Na3(CO3)F (I212121) was studied in r²SCAN, where its unit cell volume (Z = 4) equals 389.4 Å³.

Within r²SCAN, In₁₄Co₇Zr₉ (Fm3̄m) is found to have a unit cell volume (Z = 4) of 2341 Å³ and a volume per atom of 19.51 Å³.

GaZn₂SrSi (I4mm) was studied in r²SCAN, where its unit cell volume (10 atoms) equals 194.5 Å³ and its volume per atom equals 19.45 Å³.

Within LDA, gallium (Ga) (Cmcm) is found to have a unit-cell volume (4 atoms) of 70.12 Å³.

CrFeRb₂Br₆ (P2/m) was studied in r²SCAN+U+rVV10, where its unit cell volume (20 atoms) equals 584.6 Å³ and its volume per atom equals 29.23 Å³.

Li₆SbBi (P6̄m2) was studied in GGA-PBE, where its conventional cell volume (8 atoms) equals 163.6 Å³.

Within HSE, Mg2SiGeSb4 (I-4) is found to have a unit cell volume of 491.1 Å³ and a number of formula units Z of 2.

Within GGA-PBE, TiHf₂N₃ (Immm) is found to have a volume of the conventional unit cell (Z = 2) of 133.4 Å³.

Within r²SCAN, BaAg2Zn2 (I4/mmm) is found to have a cell volume V (Z = 2) of 231.5 Å³.

Pb2SnZnTe4 (P4/mmm) was studied in r²SCAN, where its unit-cell volume (8 atoms) equals 254.8 Å³.

Within PET-MAD-S 1.6+D3(BJ) (machine-learned potential), ZrSn2PtSe8 (P2/m) is found to have a cell volume V (12 atoms) of 301.9 Å³.

Within r²SCAN, EuMoON2 (P1) is found to have a cell volume V of 250.6 Å³, a number of atoms in the cell of 20 and a volume per atom of 12.53 Å³.

Within r²SCAN, TiNb2Cu (P4/nmm) is found to have a unit cell volume of 129.0 Å³ and a number of formula units Z of 2.

Within r²SCAN, Fe₄ZrSi₂ (Pnnm) is found to have a conventional cell volume of 188.0 Å³ and a number of atoms in the cell of 14.

strontium metaborate (SrB₂O₄) (Pbcn) was studied in r²SCAN0, where its cell volume V equals 340.5 Å³, its number of atoms in the cell equals 28 and its volume per atom equals 12.16 Å³.

Within GGA-PBEsol, CaPbTi2O6 (P4mm) is found to have a cell volume (10 atoms) of 120.8 Å³.

zircon-type CrEuO₄ was studied in r²SCAN, where its unit cell volume equals 342.2 Å³ and its number of atoms in the cell equals 24.

iron mononitride (FeN) (F4̄3m) was studied in r²SCAN, where its volume of the conventional unit cell equals 87.60 Å³ and its number of formula units Z equals 4.

Within GGA-PBEsol, SnCdLi₂Se₄ (I4̄2m) is found to have a volume of the conventional unit cell of 408.3 Å³, a number of atoms in the cell of 16 and a volume per atom of 25.52 Å³.

Within GGA-PBEsol, TiAg (Pm-3m) is found to have a conventional cell volume of 33.81 Å³, a number of atoms in the cell of 2 and a volume per atom of 16.90 Å³.

Within r²SCAN, Al₁₂Ru₄Sc₃ (P6₃/mmc) is found to have a unit-cell volume (Z = 2) of 604.2 Å³.

LuGeCl₇ (R3̄) was studied in HSEsol, where its unit-cell volume (hexagonal axes, Z = 6) equals 1853 Å³.

Within GGA-PBEsol, hcp Zn (P63/mmc) is found to have a volume of the unit cell of 28.71 Å³, a number of atoms in the cell of 2 and a volume per atom of 14.36 Å³.

Within r²SCAN+U, K3Ni(CO3)(PO4) (Pmmn) is found to have a volume of the unit cell (Z = 2) of 353.3 Å³.